r²SCAN run on rhombohedral K2Na2CdP2 [R-3m, rhombohedral] finished: calculated density = 2.27 g/cm^3, energy above the lowest-energy combination of other phases = 51 meV/atom, cohesive energy (E_coh) = 2.10 eV per atom
HSE06+D3 run on orthorhombic GaSCl [Amm2, orthorhombic], ε_biax = +0.75% in the (001) plane finished: volume per atom = 28.5 A^3/atom
r2SCAN+U+rVV10 run on triclinic ordered Cs0.5Li0.5FeCl3 [P1, triclinic] finished: energy offset ΔE to the next same-spin valence band = 0.03 eV
r²SCAN run on brannerite-type cadmium metavanadate [C2/m, monoclinic], absolute temperature 600 K finished: κL ∥ a (within one 100 nm grain) = 1.7 W/m-K, grain-interior phonon thermal conductivity parallel to b at 100 nm grain size = 3.8 W/m-K, intragranular κ_lat along the c axis (grain size 100 nm) = 1.8 W/m-K
r²SCAN run on Rh3Sn [Pm-3m] finished: stiffness coefficient c11 = 268 GPa, stiffness coefficient c12 = 201 GPa, stiffness coefficient c44 = 119 GPa
r²SCAN run on a-ZrO (atomic ratio Zr:O = 33.3:66.7), sulfur atom occupying an oxygen site, averaged over sites, EF = E_VBM, chemical potentials from orthorhombic S8 and molecular O2 (remark: the same calculation in HSE06 failed its lab check; a learned potential made the glass) finished: formation energy E^f[X^q] at q = +2 = 0.98 eV, formation energy E^f[X^q] at q = +1 = 3.32 eV, formation energy E^f[X^q] at q = 0 = 4.50 eV, formation energy E^f[X^q] at q = -1 = 8.28 eV
r²SCAN run on monoclinic Y2ScHfAs4 [P2/m, monoclinic] finished: stiffness coefficient c44 = 82.1 GPa, stiffness coefficient c55 = 81.4 GPa, stiffness coefficient c66 = 65.7 GPa, stiffness coefficient c15 = -22.2 GPa, stiffness coefficient c25 = 22.6 GPa, stiffness coefficient c35 = -0.3 GPa
r²SCAN run on monoclinic Ba3LaAu4 [Pm, monoclinic] finished: resistivity–mean free path product along the worst axis = 30.4 ×10⁻¹⁶ Ω m²
a dielectric-dependent hybrid + spin-orbit coupling run on β-Al0.5Ga1.5O3/β-Al1.25In0.5Ga0.25O3 on β-Al0.5Ga1.5O3(010) finished: conduction band offset ΔEc (positive if lower in β-Al0.5Ga1.5O3) = -0.141 eV, calculated energy gap of β-Al0.5Ga1.5O3 = 5.583 eV, calculated energy gap of β-Al1.25In0.5Ga0.25O3 = 5.639 eV
r²SCAN run on Na3Li2TcO6 [C2/m] finished: Vzz(Li) = 0.043 ×10²¹ V/m², Li quadrupolar asymmetry parameter ηQ = 0.46, modulus of the lithium nuclear quadrupole coupling e²Qq/h = 0.041 MHz, frequency of the uppermost Li NQR line = 0.021 MHz, Vzz(Tc) = -2.08 ×10²¹ V/m², Tc quadrupolar asymmetry parameter ηQ = 0.70
r²SCAN run on rhombohedral LaCo2Cu [R3m, rhombohedral] finished: number of 3d electrons per copper atom in filled states = 9.7, occupied Cu 3d band center relative to the Fermi level = -3.30 eV
r2SCAN+rVV10 run on λ-LaBO3(011) on a monoclinic NiPS3(001) substrate finished: interface separation energy = 0.45 J m⁻², shortest distance across the interface = 3.02 angstrom, interfacial dipole = -0.23 eV